Calculated properties

| crystal | space group | method | result |
|---|---|---|---|
| Ta2NbAsP2 | Amm2 | PBEsol+DMFT | electronic heat capacity coefficient γ 2.580 mJ/(mol K²) |
| Mn4Fe2Ga3 | P-3m1 | r2SCAN | energy above hull 52 meV/atom; cohesive energy 3.55 eV/atom; states at Fermi level 0.57 per eV per atom; unenhanced Sommerfeld coefficient 12.06 mJ/(mol K²); density 7.34 g/cm³ |